Computed values

| formula | symmetry | functional | result |
|---|---|---|---|
| La5SiBi2 | Pnma, orthorhombic | r²SCAN+rVV10 | average Bader charge of La 1.09 e; average Bader charge of Si -2.03 e; average Bader charge of Bi -1.71 e |
| La4FeBi2 | I4/mmm, tetragonal | r²SCAN+rVV10 | average Bader charge of La 1.15 e; average Bader charge of Fe -1.21 e; average Bader charge of Bi -1.71 e |
| Rb2CoF5 | Pmmm, orthorhombic | r²SCAN+U | average Bader charge of Rb 0.92 e; average Bader charge of Co 1.97 e; average Bader charge of F -0.76 e |
| Sr2Au6Ga3 | R-3c | r²SCAN | average Bader charge of Sr 1.47 e; average Bader charge of Au -0.72 e; average Bader charge of Ga 0.47 e |
| Cs3AgF5 | P4/mbm, tetragonal | r²SCAN | average Bader charge of Cs 0.91 e; average Bader charge of Ag 1.12 e; average Bader charge of F -0.77 e |
| LaPdAl2Ge | I4mm | r²SCAN | average Bader charge of La 1.48 e; average Bader charge of Pd -2.71 e; average Bader charge of Al 1.44 e; average Bader charge of Ge -1.65 e |
| VMn2Pd5 | Pbam, orthorhombic | r²SCAN | average Bader charge of V 1.08 e; average Bader charge of Mn 0.84 e; average Bader charge of Pd -0.55 e |
| K11In6Bi9 | P-1, triclinic | r²SCAN+rVV10 | average Bader charge of K 0.75 e; average Bader charge of In 0.15 e; average Bader charge of Bi -1.02 e |
| ScAgAl | P63/mmc | r²SCAN | average Bader charge of Sc 1.51 e; average Bader charge of Ag -2.01 e; average Bader charge of Al 0.50 e |
| Pd8Al2Se | C2/m, monoclinic | r²SCAN | average Bader charge of Pd -0.47 e; average Bader charge of Al 1.97 e; average Bader charge of Se -0.15 e |
| C6H6CuN5 | Pmmn, orthorhombic | r²SCAN+rVV10 | average Bader charge of Cu 0.90 e; average Bader charge of C 0.93 e; average Bader charge of N -1.43 e; average Bader charge of H 0.11 e |
| TiV2B4 | Immm, orthorhombic | r²SCAN | average Bader charge of Ti 1.54 e; average Bader charge of V 1.09 e; average Bader charge of B -0.93 e |